{"compound": "rhombohedral KIF6", "space_group": "R-3", "method": "DFT (r2SCAN)", "unit cell volume (hexagonal axes, Z = 3) [Å³]": 374.5}
{"compound": "tetragonal CsFe14Co12Ga4 intermetallic", "space_group": "P4/mmm", "method": "DFT (r2SCAN)", "unit cell volume (31 atoms) [Å³]": 430.3}
{"compound": "orthorhombic Ag2Cd intermetallic", "space_group": "Immm", "method": "DFT (PBE)", "volume of the conventional unit cell (Z = 2) [Å³]": 113.2}
{"compound": "orthorhombic LuAuOS", "space_group": "Cmme", "method": "hybrid DFT (HSE06)", "unit cell volume [Å³]": 275.4, "number of atoms in the cell": 16, "volume per atom [Å³]": 17.21}
{"compound": "InAlSe2", "space_group": "Cm", "method": "DFT (PBEsol)", "unit-cell volume [Å³]": 412.3, "number of atoms in the cell": 16}
{"compound": "monoclinic Cu2ZnSiSTe3", "space_group": "Cm", "method": "HISS", "volume of the conventional unit cell (16 atoms) [Å³]": 387.8, "volume per atom [Å³]": 24.24}
{"compound": "orthorhombic Pb4SSe2Te", "space_group": "Cmmm", "method": "DFT (r2SCAN)", "conventional cell volume [Å³]": 480.0, "number of formula units Z": 2}
{"compound": "orthorhombic calcium iron aluminum oxide (Ca2FeAlO5)", "space_group": "Pmc21", "method": "r2SCAN+U", "cell volume (Z = 2) [Å³]": 209.3}
{"compound": "monoclinic lithium tantalum niobium oxide (Li2TaNbO6)", "space_group": "C2", "method": "DFT (PBE)", "unit cell volume (20 atoms) [Å³]": 249.2}
{"compound": "tetragonal copper tin oxide (CuSn3O4)", "space_group": "P4mm", "method": "DFT-LDA", "volume of the conventional unit cell (Z = 1) [Å³]": 124.1, "volume per atom [Å³]": 15.51}
{"compound": "Ag2O(SO4)", "space_group": "C2/m", "method": "DFT (r2SCAN)", "unit cell volume [Å³]": 469.1, "number of atoms in the cell": 32, "volume per atom [Å³]": 14.66}
{"compound": "inverse spinel NiMn2O4", "space_group": "Imma", "method": "r2SCAN+U", "volume of the conventional unit cell (28 atoms) [Å³]": 296.8}
{"compound": "hexagonal uranium hafnium antimonide (U3HfSb5)", "space_group": "P63/mcm", "method": "r2SCAN+rVV10", "unit cell volume [Å³]": 465.7, "number of formula units Z": 2, "volume per atom [Å³]": 25.87}
{"compound": "cubic rubidium gold fluoride (RbAuF4)", "space_group": "Pm-3m", "method": "DFT (r2SCAN)", "cell volume [Å³]": 482.4, "number of formula units Z": 3}
{"compound": "orthorhombic YScPdPt intermetallic", "space_group": "Amm2", "method": "DFT (r2SCAN)", "unit cell volume [Å³]": 163.6, "number of formula units Z": 2, "volume per atom [Å³]": 20.45}
{"compound": "cubic LaAuSn intermetallic", "space_group": "F-43m", "method": "DFT (r2SCAN)", "volume of the unit cell [Å³]": 338.3, "number of atoms in the cell": 12}
{"compound": "trigonal ZnGeP2S6", "space_group": "P3", "method": "r2SCAN+D4", "cell volume V [Å³]": 209.5, "number of formula units Z": 1}
{"compound": "Ca2IrPtN2", "space_group": "Pmmm", "method": "DFT (r2SCAN)", "unit cell volume [Å³]": 101.1, "number of atoms in the cell": 6, "volume per atom [Å³]": 16.85}
{"compound": "1T-VSe2", "method": "LAK", "cell volume [Å³]": 68.07, "number of atoms in the cell": 3}
{"compound": "zinc-blende InSb", "space_group": "F-43m", "method": "DFT (PBEsol)", "unit-cell volume (Z = 4) [Å³]": 277.4}
{"compound": "LaScAl2O6", "space_group": "P-3m1", "method": "PET-OMAD-S (machine-learned potential)", "volume of the conventional unit cell (Z = 1) [Å³]": 117.7}
{"compound": "triclinic Li2Sn2BrCl5", "space_group": "P1", "method": "AM05", "cell volume [Å³]": 249.5, "number of atoms in the cell": 10, "volume per atom [Å³]": 24.95}
{"compound": "rock-salt TiN", "method": "DFT (PBE)", "volume of the conventional unit cell [Å³]": 76.61, "number of atoms in the cell": 8}
{"compound": "rhombohedral NbBS", "space_group": "R-3m", "method": "rVV10", "volume of the unit cell (hexagonal axes, 18 atoms) [Å³]": 258.0}
{"compound": "zinc-blende GaP", "space_group": "F-43m", "method": "GFN1-xTB (tight binding)", "volume of the unit cell [Å³]": 180.3, "number of atoms in the cell": 8, "volume per atom [Å³]": 22.54}
{"compound": "monoclinic silver phosphide (Ag3P11)", "space_group": "Cm", "method": "DFT (PBEsol)", "volume of the unit cell (Z = 2) [Å³]": 554.5, "volume per atom [Å³]": 19.80}
{"compound": "PbBiO2I", "space_group": "I4mm", "method": "DFT (PBEsol)", "unit cell volume (Z = 2) [Å³]": 218.4}
{"compound": "hexagonal palladium silicide (Pd2Si)", "space_group": "P63/mmc", "method": "DFT (PBE)", "volume of the unit cell (Z = 2) [Å³]": 86.59}
{"compound": "BeGeF4", "space_group": "R3", "method": "HSE06+D3", "conventional cell volume (hexagonal axes, 18 atoms) [Å³]": 306.0, "volume per atom [Å³]": 17.00}
{"compound": "tetragonal CsIn2SbTe2", "space_group": "P-4m2", "method": "r2SCAN+rVV10", "unit-cell volume [Å³]": 229.0, "number of formula units Z": 1}
{"compound": "CaNi2F6", "space_group": "P-31m", "method": "r2SCAN+U", "unit cell volume [Å³]": 114.2, "number of atoms in the cell": 9}
{"compound": "tetragonal RbPt2HgTl intermetallic", "space_group": "I-4m2", "method": "DFT (r2SCAN)", "volume of the unit cell [Å³]": 252.5, "number of formula units Z": 2}